Be₂BO₃H (#167) | HSE | lattice parameter a 4.435 Å | c 23.47 Å | crystallographic density Dx 1.939 g/cm^3 | mean nearest-neighbor separation 1.407 Å | smallest first-neighbour distance of beryllium 1.457 Å | largest Be–ligand distance in the first coordination shell 1.615 Å
LaB2C (R-3m), Y substituting for La (3-fold site), 1 in 6 | r²SCAN | lattice parameter a 6.695 Å | c 11.76 Å | mean dopant–neighbour distance over the 3 closest atoms 2.486 Å | relative change in volume per atom -2.215 %